Crystal	Symmetry	System	Functional	Remark	Result
AgBiMo2O8	#119	-	r²SCAN with spin–orbit coupling	-	σ/τ (undoped, 900 K) 0.00011 ×10¹⁸ per Ω m s
K3CaCr2O8H	#12	-	r²SCAN+U	-	valence-band separation Ev1 − Ev2 within the VBM spin channel 0.00 eV
SrBi2Ta2O9 (SBT)	#36	-	r²SCAN+rVV10	-	in-plane electron effective mass 0.66 m_0; m*_DOS (electrons) 3.3 m_0; Nc at 300 K 1.5e+20 per cm³; energy offset of the second conduction band from the first 0.00 eV; hole effective mass 4.6 m_0; in-plane hole effective mass 3.1 m_0
BaPd3Sb4(100) surface	#63	-	DFT (r2SCAN)	-	surface formation energy 0.52 J/m^2
BaLaGaO4	#19	evaluated at temperature T = 600 K	DFT (r2SCAN)	-	lattice thermal conductivity κL in the a direction 1.3 W/(m·K); b-direction phonon thermal conductivity kph 1.3 W/(m·K); c-axis lattice thermal conductivity 1.4 W/(m·K)
SrPt2Si	#180	-	DFT (r2SCAN)	-	Pt–Si nearest-neighbor distance 2.35 angstrom; Sr–Pt nearest-neighbor distance 3.17 angstrom
shandite Co3InSnS2	-	-	hybrid DFT (HSE06)	-	calculated bandgap energy 0.00 eV
crystalline Rh3Cr on hafnium oxide, with 7 interfacial O atoms per nm²	-	-	r²SCAN with HSE06 band edges	a learned potential made the glass; doubtful	hole injection barrier 2.556 eV
iridium(100) [Fm-3m]/silicon nitride (10-10) [P63/m]	-	-	r²SCAN+rVV10	this method failed a lab check: work of separation	interfacial work of separation 3.12 J/m^2
CsCl-type CoGa	-	+6.75% shear, axes [001] and [110]	AM05	-	mean density of states in a window of roughly ±0.2 eV centred on EF 0.693 states/eV per atom; average Fermi velocity 2.686 10⁵ m/s; strain energy 21.43 meV atom⁻¹; σ_shear 8.868 GPa
SrCa3Ag	#221	-	hybrid DFT (HSE06)	-	calculated bandgap energy 0.00 eV
SrY2Al9	R-3m	-	DFT (r2SCAN)	-	strontium 4d density of states at the Fermi energy per eV per strontium atom 0.29; yttrium 4d density of states at the Fermi energy per eV per yttrium atom 0.52; aluminum 3p density of states at the Fermi energy per eV per aluminum atom 0.21
CsEr6CI12	#148	-	r²SCAN+rVV10	-	mean Bader atomic volume of cesium 41.2 Å^3; mean Bader atomic volume of erbium 16.8 Å^3; mean Bader atomic volume of carbon 21.2 Å^3; mean Bader atomic volume of iodine 45.4 Å^3
W5Cr	Cmmm	-	DFT (r2SCAN)	-	ε2^inter(0.5 eV) 99; ε2^inter(0.75 eV) 57; ε2^inter(1 eV) 33; ε2^inter(1.25 eV) 28; ε2^inter(1.5 eV) 29; ε2^inter(2 eV) 24
Rb3CuHg2F9	#12	-	DFT (r2SCAN)	-	me* 1.50 m_0
Hf2Co2Al	#71	-	DFT (r2SCAN)	-	DOS at the Fermi level (SOC included) 0.54 per eV per atom; cohesion energy calculated with SO coupling 5.39 eV atom⁻¹
Cd3Se2S	#36	-	r²SCAN+rVV10	-	theoretical density 5.36 g/cc; energy above the lowest-energy combination of other phases 2 meV atom⁻¹; cohesive energy of the solid 2.81 eV atom⁻¹
Sr3Mn2TaO9	#164	-	r²SCAN+U	has imaginary modes; without LO-TO splitting	ω_max(Γ) 869 1/cm
monoclinic hafnium dioxide	-	S–S defect pair (S_O–S_O)	PBE0	S_O–S_O(+6) may not be converged; the host may rearrange around S_O–S_O(+6); a level of S_O–S_O may be missing	Eb for (S_O-S_O)^•••••• from S_O^•• + S_O^•••• (energy released on pairing) -0.03 eV
CaFeTeO6	#149	neutral interstitial O, 27-atom simulation cell	r²SCAN0	doubtful	calculated largest gap near EF 2.486 eV
Ba5V3O12F	#176	-	DFT (r2SCAN)	-	square root of the c-axis mean-square displacement (MSD) of F at 298 K 0.248 angstrom; rms vibrational amplitude of fluorine in a direction perpendicular to c at 298 K 0.117 angstrom
CoTi2WN5	#31	-	DFT (r2SCAN)	-	theoretical density 7.60 g/cc; cohesive energy of the solid 6.13 eV atom⁻¹
CsLiLa2Te4	#63	-	r²SCAN+rVV10	-	energy above hull (E_hull) 1 meV atom⁻¹; cohesive energy of the solid 4.30 eV atom⁻¹; theoretical density 5.15 g/cc; formation enthalpy with spin-orbit coupling -1.683 eV atom⁻¹
Fe4O5F3	#1	-	r²SCAN+U	-	compression modulus 144 GPa